At the r2SCAN+rVV10 level, C14H11FN2O3 (Cc) shows an electrons per atom (filled shells, C 2p) of 2.6, a band centre from the valence band top (filled shells, C 2p) of -5.31 eV, an electrons per atom (filled shells, H 1s) of 0.6, a band centre from the valence band top (filled shells, H 1s) of -5.95 eV, an electrons per atom (filled shells, O 2p) of 4.4 and a band centre from the valence band top (filled shells, O 2p) of -4.90 eV.

According to hybrid DFT (HSE06), Cu4 Pd1 Sb1 (F-43m) has a lowest optical phonon at the zone centre (negative if imaginary) of 36.17 cm⁻¹.

According to DFT (LDA), Al2 H2 O10 Se1 Te1 (C2) has a mean electron effective mass of 0.55 electron masses.

According to DFT (r2SCAN), Cd2 Sc1 Sn1 (P4/mmm) has a unscreened plasma energy of free electrons of 5.29 eV, a least unscreened plasma energy over polarisations of 4.77 eV, a lowest plasmon of 12.18 eV, a plasmonic quality −ε1/ε2 at 633 nm of 0.46, a sunlight absorbed by an opaque piece of 36 % and a daylight through a 10 nm film of 20 %.

According to r2SCAN+U+rVV10, vanadium(IV) fluoride (I4/mmm) has a mean Bader charge (V) of 2.46 e and a mean Bader charge (F) of -0.61 e.

According to r2SCAN+rVV10, Pd1 Pt3 Se8 (R-3m) has a layer ionisation energy of 5.90 eV, a layer electron affinity of 4.87 eV, a layer thickness between outermost nuclei of 2.66 Å, a layer strain when freed of -0.2 %, a layer spacing in the crystal of 5.74 Å and a shortest contact between layers of 3.75 Å.

At the DFT (r2SCAN) level, Ba1 Ga12 Rh6 (R-3m) shows a unscreened plasma energy of free electrons of 3.34 eV, a least unscreened plasma energy over polarisations of 3.04 eV, a lowest plasmon of 14.51 eV, a plasmonic quality −ε1/ε2 at 633 nm of 0.03, a sunlight absorbed by an opaque piece of 44 % and a daylight through a 10 nm film of 26 %.

At the DFT (r2SCAN) level, Na2SiAs2 (Ibam) shows a field gradient Vzz (Na) of 1.15 ×10²¹ V/m², a field gradient's asymmetry (Na) of 0.73, a quadrupole coupling size (Na) of 2.89 MHz, a highest NQR line (Na) of 1.57 MHz, a field gradient Vzz (Si) of -0.115 ×10²¹ V/m² and a field gradient's asymmetry (Si) of 0.56.

According to DFT (r2SCAN), Pt2CoAl3 (P4/mmm) has an elastic constant C33 of 254.2 GPa, an elastic constant C44 of 94.55 GPa, a Poisson's ratio (Hill average) of 0.333, a longitudinal speed of sound in a polycrystal of 5.296 km/s, a transverse speed of sound in a polycrystal of 2.650 km/s and an elastic Debye temperature of 373.4 K.

At the DFT (r2SCAN) level, In1 Mg1 Y2 (Fm-3m) shows a volume of 26.6 Å³ per atom.

At the MS1 level, Ba1 Cs2 F6 Sr1 (Fm-3m) shows a volume of 24.2 Å³ per atom.

At the r2SCAN shifted to the HSE06 gap level, Np3 O14 Rb2 Te2 (P-1) shows a refractive index at 589 nm (at 3° from c) of 1.85, a refractive index at 589 nm (at 40° from b) of 1.92 and a refractive index at 589 nm (at 24° from a) of 1.97.